When Sr3PaO6 (space group R-3) is calculated with r2SCAN, the states at the Fermi level is 0.44 per eV per atom.

We ran r2SCAN+rVV10 on As8Te9 (space group R-3m) and found that its states at the Fermi level is 0.031 per eV per atom.

We ran r2SCAN on LaAu4Cd2 (space group I4/mmm) and found that its states at the Fermi level is 0.41 per eV per atom.

We ran r2SCAN on ScTa2Ru5B2 (space group Cmmm) and found that its states at the Fermi level is 0.35 per eV per atom.

We ran r2SCAN on Pd3Pt2Bi2 (space group C2/m) and found that its states at the Fermi level is 0.59 per eV per atom.

When Ba2InReO6 (space group Fm-3m) is calculated with r2SCAN, the states at the Fermi level is 0.45 per eV per atom.

When Sc8AsP3Te4 (space group R-3m) is calculated with r2SCAN, the states at the Fermi level is 0.45 per eV per atom.

When BaMg2Pb2 (space group P4/nmm) is calculated with r2SCAN, the states at the Fermi level is 0.24 per eV per atom.

We ran r2SCAN on FeNi4Al5 (space group P4/mmm) and found that its states at the Fermi level is 0.40 per eV per atom.

When Fe5B2P (space group I4/mcm) is calculated with r2SCAN, the states at the Fermi level is 0.57 per eV per atom.

We ran r2SCAN on MgNi6P4 (space group P-6m2) and found that its states at the Fermi level is 0.47 per eV per atom.

When TiRuIrIn (space group F-43m) is calculated with r2SCAN, the states at the Fermi level is 0.062 per eV per atom.

We ran r2SCAN+rVV10 on RuZnSb6 (space group C2/m) and found that its states at the Fermi level is 0.47 per eV per atom.

When ScMg5 (space group Cmmm) is calculated with r2SCAN, the states at the Fermi level is 0.53 per eV per atom.

We ran r2SCAN+rVV10 on BaZr4Se8 (space group R-3m) and found that its states at the Fermi level is 0.36 per eV per atom.

When BaGa7 (space group C2/m) is calculated with r2SCAN, the states at the Fermi level is 0.25 per eV per atom.

We ran r2SCAN on HfRhSi2 (space group Cmcm) and found that its states at the Fermi level is 0.47 per eV per atom.

When Li15Pd4 (space group I-43d) is calculated with r2SCAN, the states at the Fermi level is 0.28 per eV per atom.

We ran r2SCAN on MgTi5N6 (space group C2/m) and found that its states at the Fermi level is 0.34 per eV per atom.

We ran r2SCAN on La2Al3Ge4 (space group Cmce) and found that its states at the Fermi level is 0.31 per eV per atom.

We ran r2SCAN on CrNi7 (space group P-6m2) and found that its states at the Fermi level is 1.33 per eV per atom.

When L12 Ni3Cu is calculated with r2SCAN, the states at the Fermi level is 0.83 per eV per atom.

We ran r2SCAN on TaCoNiPt (space group Pmmm) and found that its states at the Fermi level is 0.18 per eV per atom.

We ran r2SCAN on NbNiCu (space group P6/mmm) and found that its states at the Fermi level is 0.80 per eV per atom.

When TiNb5C4 (space group C2/m) is calculated with r2SCAN, the states at the Fermi level is 0.38 per eV per atom.

When LiSc3I8 (space group R-3m) is calculated with r2SCAN+rVV10, the states at the Fermi level is 0.26 per eV per atom.

When DyFe6Ge6 (space group Cmcm) is calculated with r2SCAN, the states at the Fermi level is 0.35 per eV per atom.

We ran r2SCAN on Ca5Al5Sn (space group P-6m2) and found that its states at the Fermi level is 0.37 per eV per atom.

When Mg2AgAu2 (space group C2/m) is calculated with r2SCAN, the states at the Fermi level is 0.26 per eV per atom.

We ran r2SCAN on V8Ga (space group Fmmm) and found that its states at the Fermi level is 1.01 per eV per atom.

When Y4Pt5Zn (space group C2/m) is calculated with r2SCAN, the states at the Fermi level is 0.45 per eV per atom.

When CaNi2Cu10 (space group Fmmm) is calculated with r2SCAN, the states at the Fermi level is 0.39 per eV per atom.